{"formula": "Ba5Al5Sn", "sg": "P-6m2, #187", "xc": "r²SCAN", "superconducting transition temperature for μ* = 0.10 [K]": 0.00, "superconducting transition temperature for μ* = 0.16 [K]": 0.00}
{"formula": "RbIn5S8", "sg": "C2/m, #12", "xc": "r²SCAN", "conduction-band effective mass [m0]": 0.21}
{"formula": "Ag2Ga2SeS3", "sg": "C2", "case": "F on Se's site", "xc": "r²SCAN with HSE06 band edges", "(+1/−1) thermodynamic transition level above the valence band edge [eV]": 1.56, "(+1/−1) thermodynamic transition level below the conduction band edge [eV]": 0.47}
{"formula": "CsPr(SO4)2", "sg": "Pnna, #52", "xc": "r²SCAN", "rms vibrational amplitude of S in the a direction at 298 K [Å]": 0.096, "root-mean-square displacement of sulfur atoms along b at 298 K [Å]": 0.114, "u_rms of S along c at 298 K [Å]": 0.089, "rms vibrational amplitude of O in the a direction at 298 K [Å]": 0.124, "root-mean-square displacement of oxygen atoms along b at 298 K [Å]": 0.133, "u_rms of O along c at 298 K [Å]": 0.114}
{"formula": "ZnSnF6", "sg": "R-3", "case": "F vacancy", "xc": "r²SCAN with HSE06 band edges", "no-phonon line energy for hole trapping by the defect in charge state 0 [eV]": 4.61, "lattice relaxation energy for hole capture by the 0 charge state [eV]": 2.08, "average vibrational quantum for hole capture by a center of charge 0 [meV]": 40, "S (Huang–Rhys, lower bound) for h⁺ capture at q = 0": 51.7, "classical hole capture barrier (q = 0) [eV]": 0.77, "photoluminescence peak energy for radiative recombination of a valence-band hole with the defect in charge state 0 [eV]": 2.53}
{"formula": "Ca2MgIn6", "sg": "P6/mmm, #191", "xc": "r²SCAN", "small-sphere absorption in water over the 400–700 nm range [μm²/μm³]": 15, "small-sphere absorption in water over the 700–1350 nm range [μm²/μm³]": 2.8}
{"formula": "LuY2Fe9", "sg": "R-3m, #166", "xc": "GGA-PBEsol", "volume per atom [Å³/atom]": 14.0}
{"formula": "Tl2Au2UTe4", "sg": "C2/m, #12", "xc": "r²SCAN+rVV10", "nearest-neighbour Au–Te distance [Å]": 2.74, "nearest-neighbour U–Te distance [Å]": 3.05, "nearest-neighbour Tl–Te distance [Å]": 3.37}